Computed values

When C<sub>2</sub>TcU (space group Pnma) is calculated with DFT-r2SCAN, the volume of the conventional unit cell (16 atoms) is 197.1 Å³.
When AgAuPtTi (space group I-4m2) is calculated with DFT-HSE06, the volume of the conventional unit cell is 128.1 Å³, the number of atoms in the cell is 8 and the volume per atom is 16.01 Å³.
When RuSe<sub>2</sub> (space group Pnnm) is calculated with DFT-r2SCAN, the volume of the conventional unit cell is 110.4 Å³, the number of formula units Z is 2 and the volume per atom is 18.40 Å³.
We ran DFT-r2SCAN on NdZn<sub>3</sub> (space group Pnma) and found that its volume of the conventional unit cell is 307.8 Å³ and its number of formula units Z is 4.
When Ga2CO (space group R-3m) is calculated with DFT-PBE, the volume of the conventional unit cell (hexagonal axes, Z = 3) is 128.0 Å³.
When In<sub>2</sub>O<sub>4</sub>Sr (space group Pnma) is calculated with DFT-PBEsol, the volume of the conventional unit cell is 369.5 Å³ and the number of atoms in the cell is 28.
We ran OFR2 on AgTi<sub>2</sub> (space group I4/mmm) and found that its volume of the conventional unit cell (Z = 2) is 100.5 Å³.
When AcI<sub>3</sub> (space group P6<sub>3</sub>/m) is calculated with r²SCAN+D4, the volume of the conventional unit cell (8 atoms) is 336.0 Å³ and the volume per atom is 42.00 Å³.
When ordered Sc<sub>0.5</sub>Al<sub>0.5</sub>N (space group Pmmn) is calculated with DFT-PBE, the volume of the conventional unit cell (8 atoms) is 80.39 Å³.
When Ag<sub>3</sub>AuSn<sub>4</sub> (space group C2/m) is calculated with PET-OMat-S (machine-learned potential) (remark: doubtful: it relaxed to a cell whose proportions differ from the given one's by over 8%), the volume of the conventional unit cell (Z = 2) is 383.4 Å³.
We ran vdW-DF3-opt2 on BiIrS (space group Pca21) and found that its volume of the conventional unit cell is 238.0 Å³ and its number of atoms in the cell is 12.
We ran DFT-r2SCAN on AlB4O6N (space group P63mc) and found that its volume of the conventional unit cell (24 atoms) is 180.7 Å³ and its volume per atom is 7.530 Å³.
When Hg3S2Se (space group Cm) is calculated with Stillinger-Weber (force field), the volume of the conventional unit cell is 625.8 Å³ and the number of formula units Z is 4.
We ran DFT-r2SCAN on ordered In<sub>0.6</sub>Al<sub>0.4</sub>P (space group C2/m) and found that its volume of the conventional unit cell (20 atoms) is 377.6 Å³.
We ran DFT-PBEsol on Co<sub>3</sub>Pt<sub>4</sub>W<sub>2</sub> (space group C2/m) and found that its volume of the conventional unit cell (Z = 2) is 243.1 Å³.
We ran DFT-r2SCAN on GaGdPd<sub>2</sub>Si<sub>2</sub> (space group Cmmm) and found that its volume of the conventional unit cell (12 atoms) is 199.6 Å³.
When Au<sub>4</sub>GeP<sub>4</sub>Pb (space group Amm2) is calculated with DFT-PBE, the volume of the conventional unit cell (Z = 2) is 419.4 Å³.
We ran PET-OMat-S (machine-learned potential) on Li<sub>3</sub>O<sub>4</sub>Ta (space group I-42m) and found that its volume of the conventional unit cell (16 atoms) is 188.5 Å³.
We ran DFT-PBEsol on β-Cu<sub>3</sub>Sb and found that its volume of the conventional unit cell is 229.9 Å³ and its number of formula units Z is 4.
We ran DFT-HSE06 on CsLaOTe (space group R3m) and found that its volume of the conventional unit cell (hexagonal axes, 12 atoms) is 362.4 Å³.
When Cu<sub>2</sub>MgS<sub>3</sub>SiTe (space group Pmn2<sub>1</sub>) is calculated with MACE-MPA-0 (machine-learned potential), the volume of the conventional unit cell (16 atoms) is 339.5 Å³ and the volume per atom is 21.22 Å³.
We ran r²SCAN+rVV10 on Nb5Te4 (space group I4/m) and found that its volume of the conventional unit cell (18 atoms) is 393.3 Å³.
We ran PET-OMAD-S (machine-learned potential) on C<sub>2</sub>Mo<sub>2</sub>RuTi (space group Imm2) and found that its volume of the conventional unit cell (12 atoms) is 143.2 Å³.
We ran r²SCAN+rVV10 on layered trirutile LiMoNbO<sub>6</sub> and found that its volume of the conventional unit cell (18 atoms) is 199.6 Å³.
When CrPbSTe (space group R3m) is calculated with MACE-MPA-0 (machine-learned potential) (remark: not the ground state; doubtful: it relaxed to a cell whose proportions differ from the given one's by over 8%), the volume of the conventional unit cell (hexagonal axes, Z = 3) is 288.2 Å³.
We ran CHGNet 0.3.0+D3(BJ) (machine-learned potential) on NbO<sub>5</sub>Ta (space group Pmm2) and found that its volume of the conventional unit cell is 198.4 Å³ and its number of atoms in the cell is 14.
We ran EAM (force field) on AgAl<sub>2</sub>Cu<sub>4</sub>Ni (space group R3m) and found that its volume of the conventional unit cell (hexagonal axes) is 330.3 Å³ and its number of formula units Z is 3.
When GeN<sub>2</sub>Sr (space group Pbca) is calculated with DFT-r2SCAN, the volume of the conventional unit cell (Z = 8) is 490.9 Å³ and the volume per atom is 15.34 Å³.
When ordered NaBa<sub>0.5</sub>Ca<sub>0.5</sub>Ta<sub>2</sub>O<sub>6</sub> (space group Immm) is calculated with DFT-PBEsol, the volume of the conventional unit cell is 494.4 Å³, the number of atoms in the cell is 40 and the volume per atom is 12.36 Å³.
We ran DFT-r2SCAN on CLaRe<sub>2</sub>Si<sub>2</sub>Y (space group Cm) and found that its volume of the conventional unit cell is 254.1 Å³ and its number of formula units Z is 2.
When Ba<sub>4</sub>LaO<sub>5</sub> (space group I4) is calculated with DFT-r2SCAN, the volume of the conventional unit cell is 405.8 Å³, the number of atoms in the cell is 20 and the volume per atom is 20.29 Å³.
When ordered PbZr<sub>0.5</sub>Ti<sub>0.5</sub>O<sub>3</sub> (space group Cc) is calculated with DFT-r2SCAN, the volume of the conventional unit cell (80 atoms) is 1094 Å³.